Calculated properties

We ran r2SCAN on a dilute Co dopant in CaRuO₃ (space group Pnma) (remark: it replaces Ru) and found that its E_sol at the solubility limit is -0.15 eV, its volume change is -0.3 Å³ per solute atom and its magnetic moment of the solute atom is -2.3 μ_B. We ran PBEsol on Pb substituting for Bi in MoBiF6 (space group R-3) (1 in 4) and found that its substitution energy E_sub is -0.83 eV. When MnSnS2 (space group P-3m1) is calculated with r²SCAN+rVV10, the formation energy per atom is -0.66 eV per atom. We ran HSE06 on InSbF₆ (space group C2/m) and found that its calculated bandgap energy is 4.17 eV.